r2SCAN run on tetragonal GaIn3Sc12 (P4/mmm) finished: field gradient Vzz (Ga) = -0.64 ×10²¹ V/m², field gradient's asymmetry (Ga) = 0.00, quadrupole coupling size (Ga) = 2.67 MHz, highest NQR line (Ga) = 1.33 MHz
r2SCAN+rVV10 run on orthorhombic AuK2P (Cmcm) finished: shear modulus = 13.1 GPa, Young's modulus = 34.0 GPa, Poisson ratio = 0.30, density = 4.67 g/cm³, hydrostatic bulk modulus = 26.5 GPa, universal anisotropy index = 1.7
r2SCAN run on monoclinic InPd6Sr2Ge (C2/m) finished: bulk modulus = 71 GPa
r2SCAN+U run on triclinic SrFeP2O8 (P-1) finished: electrons per atom (filled shells, Fe 3d) = 5.6, band centre from the valence band top (filled shells, Fe 3d) = -5.76 eV, electrons per atom (filled shells, P 3p) = 1.0, band centre from the valence band top (filled shells, P 3p) = -5.01 eV, electrons per atom (filled shells, O 2p) = 5.0, band centre from the valence band top (filled shells, O 2p) = -2.93 eV
r2SCAN run on LiScPb2O6 (R3), +1.6% uniaxial strain along [11-20] finished: static permittivity = 18.2
r2SCAN+U run on orthorhombic CoAgCa2F8 (Cmmm) finished: log moment slope with log volume = -0.03, hydrostatic bulk modulus = 72.6 GPa
PBEsol+DMFT run on rhombohedral NbZrHfN2 (R3m) finished: calculated band gap = 0.00 eV
r2SCAN with HSE06 band edges run on tetragonal HgCuAgGeS4 (I-4), vanadium atom occupying a Cu lattice site (remark: further charges may be stable) finished: unpaired electrons (charge +2) = 2, unpaired electrons (charge +1) = 3
r2SCAN run on olivine-type Mg2GeSe4 finished: elastic constant (C44) = 24.3 GPa, elastic constant (C55) = 22.0 GPa, elastic constant (C66) = 22.8 GPa
optPBE-vdW run on Sn4Cu2Ag, slab cut parallel to the (10-11) plane, about 7 Å thick (on the ordered crystal's own axes), with Al for the outermost Sn finished: work function = 4.28 eV
r2SCAN run on Pd5PtAu2 (Pbam) finished: states at the Fermi level = 1.14 per eV per atom
r2SCAN + SOC run on tetragonal Zn4TeSe2S (I-42m), hole carriers finished: Seebeck coefficient at 900 K (doping 1e+18 per cm³) = 675 μV/K, Seebeck coefficient at 900 K (doping 1e+19 per cm³) = 477 μV/K, Seebeck coefficient at 900 K (doping 1e+20 per cm³) = 286 μV/K, Seebeck coefficient at 900 K (doping 1e+21 per cm³) = 129 μV/K
r2SCAN+rVV10 with independent particles and HSE06's gap run on tetragonal ZnCdTe2 (I-42d) finished: spread of the onset of absorption between polarisations = 0.02 eV, electronic permittivity by independent particles = 7.36, absorption coefficient at 589 nm = 2.73 per μm
r2SCAN+rVV10 shifted to the HSE06 gap run on monoclinic SnPbI4 (C2/m) finished: refractive index at long wavelengths = 2.55, electronic permittivity = 6.49, refractive index at 589 nm = 2.79, birefringence at long wavelengths = 0.053, birefringence at 589 nm = 0.080, onset of direct absorption at 1 per μm = 2.83 eV
r2SCAN run on tetragonal Bi2Ni7MnAs2 (I4/mmm) finished: states at the Fermi level per eV per atom of its element (Mn 3d) = 0.27, states at the Fermi level per eV per atom of its element (Ni 3d) = 0.50, states at the Fermi level per eV per atom of its element (Bi 6s) = 0.056, states at the Fermi level per eV per atom of its element (Bi 6p) = 0.41, states at the Fermi level per eV per atom of its element (As 4s) = 0.028, states at the Fermi level per eV per atom of its element (As 4p) = 0.35
r2SCAN run on monoclinic In5Fe2Ti4 (P2/m) finished: elastic constant (C11) = 175 GPa, elastic constant (C12) = 50.5 GPa, elastic constant (C13) = 55.0 GPa, elastic constant (C22) = 169 GPa, elastic constant (C23) = 50.5 GPa, elastic constant (C33) = 180 GPa
LDA run on cubic NbCr (Pm-3m), on the lattice of TiNb finished: net moment = 0.00 μB/atom
r2SCAN+U run on monoclinic Ce3CCl5 (C2/c) finished: other spins edge below the valence band top = 0.71 eV, other spins edge above the conduction band bottom = 0.53 eV
LDA run on rhombohedral Ru3SrBa2O9 (R-3m), at 1.5 GPa finished: calculated band gap = 0.00 eV
r2SCAN run on rhombohedral AlAu4Mg2Sc (R-3m) finished: states at the Fermi level = 0.39 per eV per atom
r2SCAN+U run on Li2PbCuF8 (Cmmm) finished: electrons per atom (filled shells, Pb 6s) = 0.8, band centre from the valence band top (filled shells, Pb 6s) = -7.33 eV, electrons per atom (filled shells, Pb 6p) = 0.7, band centre from the valence band top (filled shells, Pb 6p) = -4.20 eV, electrons per atom (filled shells, Cu 3d) = 9.1, band centre from the valence band top (filled shells, Cu 3d) = -2.33 eV
r2SCAN+U run on NaLi2NpBr6 (R3) finished: field gradient Vzz (Na) = 0.152 ×10²¹ V/m², field gradient's asymmetry (Na) = 0.00, quadrupole coupling size (Na) = 0.382 MHz, highest NQR line (Na) = 0.191 MHz
r2SCAN run on La6Ag5In (Cmmm) finished: mean interband ε2 from 800 to 2500 nm = 32
r2SCAN+rVV10 run on SiO2 (001) (P4_12_12)/InSe (0001) (P6_3/mmc) junction finished: work of separation = 0.602 J/m², shortest distance across = 2.18 Å, interface dipole = 2.44 eV